* ordered ZnSe₀.₂₅S₀.₇₅ (Pmn2₁): derived from AMSET without the carriers' screening of phonons (r2SCAN's bands fitted to HSE06's, with spin-orbit coupling), and from the phonons' Boltzmann equation (r2SCAN+rVV10) p-type zT_max at 600 K with κ_lat extrapolated from 300 K 0.056